Computed values

Within PET-OMat-S (machine-learned potential), Mg3HfSe2Br6 [P2_1/c] (remark: without LO-TO splitting) is found to have a highest phonon wavenumber at q = 0 (without LO–TO splitting) of 372 cm⁻¹.
The point defect Si_N in pyrite-type GeN2 was studied in r2SCAN with HSE06 band edges, where its zero-phonon line for electron capture in charge state 0 equals 2.77 eV, its Franck–Condon shift for electron capture at charge 0 equals 0.34 eV, its mean energy of the phonons coupled to electron capture by a center of charge 0 equals 79 meV, its S (Huang–Rhys, lower bound) for e⁻ capture at q = 0 equals 4.3, its classical electron capture barrier for charge state 0 equals 4.39 eV and its luminescence peak if a centre of charge 0 captures an electron radiatively equals 2.43 eV.